Calculated properties

We ran HSE06 + spin-orbit coupling on mobile holes (h⁺) in AlInO₃ (Pnma, No. 62) and found that its (S²σ/τ)_max at room temperature is 21 ×10¹⁰ W/(m K² s), its (S²σ/τ)_max at T = 600 K is 36 ×10¹⁰ W/(m K² s) and its (S²σ/τ)_max at T = 900 K is 40 ×10¹⁰ W/(m K² s).

We ran r2SCAN+U on CoCs₂Cu₃F₁₀ (P-1, No. 2) and found that its net magnetization is 0.00 Bohr magnetons per atom.

When F₆Rb₂Re (P-3m1, No. 164) (in the unit cell of K₂ReF₆) is calculated with HSE06, the maximum local spin moment is 1.508 μB.

We ran HSE06 on SrCa3O4 (Pm-3m) and found that its calculated minimum direct band gap is 5.02 eV, its bandgap calculated with spin–orbit coupling (SOC) is 4.98 eV, its density is 3.83 g/cc and its signed distance to the hull of all other phases (positive above) is 41 meV/atom.

When a film of bismuth oxyfluoride (001) (P4/nmm) on silicon(110) (Fd-3m), coincidence cell 4 is calculated with r2SCAN+rVV10 with HSE06 band edges, the VBO (BiOF relative to Si) is -3.05 eV and the CBO (BiOF relative to Si) is 0.0350 eV.

We ran r²SCAN on Ge₂PtRh₃ (Pmc2₁, No. 26) and found that its real part of the dielectric function at 633 nm is -0.70 and its imaginary relative permittivity (2nk) at 633 nm is 22.

When CuGe₃Pt₄Sr₂ (P-4m2, No. 115) is calculated with r²SCAN, the rigidity modulus is 22.2 GPa, the Young's modulus E is 62.7 GPa, the Poisson's coefficient ν is 0.41, the density is 10.6 g/cc, the bulk modulus B is 113 GPa and the universal elastic anisotropy (A_U) is 3.6.

When bcc barium metal is calculated with r²SCAN, the phonon contribution to the Helmholtz free energy (T = 50 K) is 5 meV/atom, the phonon contribution to the Helmholtz free energy (T = 100 K) is -9 meV/atom, the phonon contribution to the Helmholtz free energy (T = 200 K) is -56 meV/atom, the phonon contribution to the Helmholtz free energy (T = 298 K) is -114 meV/atom, the phonon contribution to the Helmholtz free energy (T = 600 K) is -338 meV/atom and the phonon contribution to the Helmholtz free energy (T = 1000 K) is -695 meV/atom.

We ran r2SCAN+rVV10 on Bi₄LaTh₃ (Cmmm, No. 65) and found that its ⟨V_Bader⟩(La) is 24.8 Å³, its ⟨V_Bader⟩(Th) is 26.9 Å³ and its ⟨V_Bader⟩(Bi) is 42.1 Å³.

We ran PBEsol on ordered Cd₀.₇₅Mg₀.₂₅S₀.₇₅Te₀.₂₅ (R3m, No. 160) and found that its E_form is -0.72 eV/atom.

We ran r2SCAN+U on AgMnF4 (P21/c) and found that its net magnetization is 0.67 Bohr magnetons per atom.

When La₃MgO (Pm-3m, No. 221) (under 1 GPa pressure) is calculated with PBEsol, the average volume per atom is 25.3 Å3/atom.